{"compound": "Y₅Cu", "space_group": "C2/m", "method": "r2SCAN", "Fermi-level density of states [per eV per atom]": 0.88}
{"compound": "Ba4Bi3CuO12", "space_group": "I4/mmm", "method": "r²SCAN+U", "E_form [eV/atom]": -1.97}
{"compound": "La₄GeAsTe₂", "space_group": "R3̄m", "method": "r2SCAN", "modulus of rigidity (G) [GPa]": 34, "Young's modulus E [GPa]": 87}
{"compound": "Ti₂W₃Ni(001) surface", "space_group": "P4/mmm", "system": "NSP calculation", "method": "r²SCAN+rVV10", "surface energy [J/m^2]": 2.58}
{"compound": "LaGaOS₂", "space_group": "Pbcm", "method": "r2SCAN", "E_form [eV/atom]": -2.15}
{"compound": "2H-silicon", "system": "biaxial ε∥ = +3%, (101̄0) plane", "experimental value": "Si (Fd-3m): thermal conductivity = 1.45 W/(cm K), or 145 W/(m K) (n-type); unstrained Si (Fd-3m): thermal conductivity = 157 W/(m K) (intrinsic, pure); unstrained Si (diamond, Fd-3m): thermal conductivity = 1.5 W/(cm K)", "method": "PBEsol", "frequency of the lowest Γ-point optical mode (negative values denote imaginary frequencies) [cm-1]": 105.7, "isotropic average of the lattice thermal conductivity tensor at room temperature [W m⁻¹ K⁻¹]": 89.53, "lattice contribution to the thermal conductivity normal to the c axis at room temperature [W m⁻¹ K⁻¹]": 93.16, "c-axis lattice thermal conductivity at room temperature [W m⁻¹ K⁻¹]": 82.28, "directionally averaged lattice thermal conductivity at room temperature without isotope scattering [W m⁻¹ K⁻¹]": 94.17}
{"compound": "In₂Al₂AsN₃", "space_group": "P3m1", "method": "PBEsol", "E_form [eV/atom]": -0.44}
{"compound": "Hf₆SnBi", "space_group": "Pm3̄", "method": "r2SCAN", "principal EFG component Vzz at the Hf site [×10²¹ V/m²]": -9.66, "electric field gradient asymmetry η at the hafnium nucleus": 0.85, "Hf NQCC (absolute value) [MHz]": 788, "highest NQR transition frequency for Hf [MHz]": 156, "principal EFG component Vzz at the Sn site [×10²¹ V/m²]": 0.00, "principal EFG component Vzz at the Bi site [×10²¹ V/m²]": 0.00}